First-principles data

crystal; space group; functional; volume-specific absorption cross-section σ_abs/V of a small sphere in H₂O (400–700 nm) [μm²/μm³]; volume-specific absorption cross-section σ_abs/V of a small sphere in H₂O (700–1350 nm) [μm²/μm³]
Ta4Ru5Zn; P4/mmm; DFT-r2SCAN; 7.5; 5.0
MnNi3Zn4; Immm, no. 71; DFT-r2SCAN; 17; 4.1
Y6RhP2Se3; C2/m, no. 12; DFT-r2SCAN; 14; 15
Gd2Tl; P6_3/mmc, no. 194; DFT-r2SCAN; 18; 5.6
MnPd7P2; I4/mmm, no. 139; DFT-r2SCAN; 17; 5.7
YNi2Sn; P6_3/mmc, no. 194; DFT-r2SCAN; 23; 7.3
Sc2HfZnN; P4/mmm, no. 123; DFT-r2SCAN; 12; 3.9
Co3Sn2Se2; R-3m; DFT-r2SCAN; 10; 4.3
Mg3Pt12Bi; P4/mmm, no. 123; DFT-r2SCAN; 11; 3.5
NaPtIn5; P4/mmm, no. 123; DFT-r2SCAN; 13; 3.0
Zr3Tc2Al; P4/mmm; DFT-r2SCAN; 7.6; 4.2
Y6Ru2In; Immm, no. 71; DFT-r2SCAN; 16; 4.8
NbRuGe; Pnma, no. 62; DFT-r2SCAN; 11; 3.7
DyCo6Ge6; P6/mmm, no. 191; DFT-r2SCAN; 12; 4.7
Ti2Ni9Sb; P4/mmm, no. 123; DFT-r2SCAN; 10; 2.4
La2Ni2SbAs; P-6m2; DFT-r2SCAN; 17; 5.8
MgHf2Zn6; P6/mmm, no. 191; DFT-r2SCAN; 16; 4.8
MgTaRhIr; F-43m, no. 216; DFT-r2SCAN; 11; 7.0
Ca5Cu2Sn; I4/mcm; DFT-r2SCAN; 31; 8.2
BaCu4Si2; Cmmm, no. 65; DFT-r2SCAN; 23; 9.7
ReOs3; P6_3/mmc, no. 194; DFT-r2SCAN; 5.4; 5.9
Sc2Ga3; Fdd2; DFT-r2SCAN; 16; 4.6
Nb4SnC2Se; P-6m2; DFT-r2SCAN; 18; 4.3
K3Hg2; Immm, no. 71; DFT-r2SCAN; 65; 9.0
BaPdCuGa2; P4/nmm, no. 129; DFT-r2SCAN; 28; 3.9
Au4Al; Cmmm; DFT-r2SCAN; 25; 2.1
LaZn2Al5; Immm, no. 71; DFT-r2SCAN; 9.1; 3.2
Ta3V3B4; Amm2; DFT-r2SCAN; 12; 4.7
La2Rh5C3; P4/mbm, no. 127; DFT-r2SCAN; 16; 5.4
Mg6Ga5Ge; Cmmm; DFT-r2SCAN; 10; 1.5
AgIn6Sn2; C2/m; DFT-r2SCAN; 6.1; 1.8
Sr2Ca2Mg; I4/mmm, no. 139; DFT-r2SCAN; 58; 6.5